rhombohedral Al4C3 in R-3m by DFT (PBEsol) → lowest ω_opt(Γ) (< 0 if imaginary) 167.8 cm^-1, mean phonon thermal conductivity κph at a temperature of 300 K 25.63 W/(m·K), κL (⊥ c, 300 K) 26.33 W/(m·K), c-axis component of the lattice thermal conductivity tensor at 300 K 24.23 W/(m·K), isotopically pure lattice thermal conductivity κ_pure at 300 K, averaged over x, y and z 25.68 W/(m·K)
Zn2VO4 in Imma by r²SCAN+U → mass per unit volume 5.52 g/cm³, energy relative to the most stable decomposition products 20 meV per atom; vs expt.: Zn2VO4 (Fd-3m): density = 5200 kg/m³
Na2MoO4 in Fd-3m by DFT (PBE) → E_f -2.1 eV atom⁻¹; vs expt.: formation enthalpy = -1468.1 kJ/mol (298 K)
FeBaO2F in P4/mmm by r2SCAN meta-GGA → atomic volume 13 Å3/atom
Rh2ThB2 in I4/mmm by r2SCAN meta-GGA → phonon-limited resistivity at 300 K along the most conductive direction (r2SCAN) 7.44 uOhm cm, resistivity anisotropy ρ_max/ρ_min (r2SCAN) 3.36, phonon contribution to the resistivity at 77 K (Ziman formula, r2SCAN meta-GGA) 2.12 uOhm cm, temperature coefficient of resistivity (TCR) due to electron-phonon scattering at 300 K, calculated with r2SCAN 0.393 % per K, Drude momentum relaxation time at T = 300 K calculated with r²SCAN 16.4 fs, unscreened plasma frequency ωp from the r²SCAN functional 4.62 eV
AgNd3SiS7 in P63 by HSE06 hybrid DFT (remark: 4f levels left out) → calculated minimum vertical gap between the valence and conduction bands 2.78 eV
Rb2LiAsO4 in Cmc21 by r2SCAN meta-GGA → mass per unit volume 3.93 g/cm³, energy relative to the most stable decomposition products -8 meV per atom, cohesive energy Ec 4.11 eV atom⁻¹
ScGa4Al3N8 in Pm, neutral N vacancy (site 1 of 8), 32-atom cell by DFT-LDA (remark: doubtful: the moment doesn't fit the electron count, so bands are partly filled on this k-mesh) → total spin moment per cell 0.761 μ_B, maximum local spin moment 0.171 μ_B